Compound	Symmetry	Theory	Formation enthalpy [eV per atom]
C2H3N3S	P21/c	r²SCAN+rVV10	0.03